Simulation summary

Formula	Space group	Case	Method	Result
BiMg$_2$TaO$_6$	R3	(10-11) surface	DFT-r2SCAN	γ$_{surf}$ 1.05 J/m²
BaCuZn3	Cmcm	-	DFT-r2SCAN	magnitude of the Cu quadrupole coupling constant 19.4 MHz; maximum copper nuclear quadrupole resonance (NQR) frequency 9.71 MHz